InO (space group No. 139) | PBEsol | unit cell volume (8 atoms) 145.4 Å³
Sr4ZnCdPb4O2S12 (space group No. 81) | PBEsol | volume of the unit cell 611.4 Å³ | number of formula units Z 1 | volume per atom 25.48 Å³
V2CSn MAX phase | r2SCAN | unit cell volume 107.9 Å³ | number of atoms in the cell 8
NaLiTe2 (space group No. 194) | LDA | conventional cell volume 210.8 Å³ | number of formula units Z 2 | volume per atom 26.35 Å³
Ho3Ru3InGa8 (space group No. 221) | r2SCAN | conventional cell volume 261.0 Å³ | number of formula units Z 1
InGeP (space group No. 156) | PBEsol | cell volume 147.5 Å³ | number of atoms in the cell 6
CdO (space group No. 223) | BLYP | unit cell volume (12 atoms) 259.9 Å³
VAu4 (space group I4/m) | r2SCAN | volume of the conventional unit cell 170.3 Å³ | number of atoms in the cell 10 | volume per atom 17.03 Å³
Sr3Ga2O6 (space group No. 4) | HSE06+D3 | unit-cell volume (22 atoms) 378.8 Å³
CaAu2InS4 (space group No. 121) | PBEsol | volume of the unit cell 337.6 Å³ | number of formula units Z 2
Pd4CdO8 (space group R-3m) | SevenNet-l3i5 (machine-learned potential) | volume of the unit cell (hexagonal axes, 39 atoms) 558.5 Å³
ordered Cs0.5K0.5GeI3 (space group No. 160) | PBEsol | unit-cell volume (hexagonal axes) 1213 Å³ | number of atoms in the cell 30
CsAgSnCl6 (space group No. 149) | r2SCAN | unit cell volume 311.8 Å³ | number of atoms in the cell 9
AuMg5Ga4 (space group No. 166) | PET-MAD-S 1.6 (machine-learned potential) | volume of the conventional unit cell (hexagonal axes, 30 atoms) 569.1 Å³
hcp Cu | r2SCAN | conventional cell volume (2 atoms) 22.97 Å³ | volume per atom 11.49 Å³
HfPdNiZn (space group No. 216) | MACE-MPA-0 (machine-learned potential) | volume of the unit cell (Z = 4) 244.2 Å³
RuIrO4 (space group No. 109) | r2SCAN+rVV10 | cell volume 250.2 Å³ | number of formula units Z 4
Au3Ag2Sn (space group R32) | TM | volume of the unit cell (hexagonal axes, Z = 3) 319.1 Å³
Ni2Ge (space group No. 129) | r2SCAN | cell volume (Z = 2) 72.60 Å³
TiCrP (space group No. 189) | r2SCAN | cell volume (Z = 3) 113.8 Å³
Ag5Cl7 (space group No. 2) | HSE06 | unit cell volume 306.1 Å³ | number of formula units Z 1
AgAl7 (space group No. 65) | PET-MAD-S 1.6 (machine-learned potential) | unit cell volume (Z = 2) 255.8 Å³
zinc-blende AlAs (space group F-43m) | rev-vdW-DF2 | unit cell volume (Z = 4) 185.4 Å³
SrHgCu2As2 (space group P-3m1) | r2SCAN | unit-cell volume (Z = 1) 120.3 Å³ | volume per atom 20.05 Å³
B19 TiAu (space group No. 51) | r2SCAN+rVV10 | conventional cell volume 66.56 Å³ | number of atoms in the cell 4
CuPt-ordered Ga2PAs | GFN1-xTB (tight binding) | cell volume V (hexagonal axes) 278.1 Å³ | number of formula units Z 3 | volume per atom 23.17 Å³
HfZrGeSiO8 (space group I-4) | SevenNet-l3i5 (machine-learned potential) | unit cell volume 248.7 Å³ | number of formula units Z 2
Sc2BiSbSe6 (space group No. 8) | MACE-MPA-0+D3(BJ) (machine-learned potential) | cell volume V 503.8 Å³ | number of atoms in the cell 20 | volume per atom 25.19 Å³
CsSnTeS2 (space group No. 1) | optB88-vdW | unit cell volume 364.9 Å³ | number of atoms in the cell 10 | volume per atom 36.49 Å³
VNb3CN3 (space group No. 156) | PBEsol | conventional cell volume 82.11 Å³ | number of atoms in the cell 8
LuTi2Ir2 (space group Fmmm) | r2SCAN | unit cell volume (Z = 4) 377.0 Å³
Ba2ZrSnO6 (space group No. 225) | PW91 | volume of the unit cell (Z = 4) 597.7 Å³ | volume per atom 14.94 Å³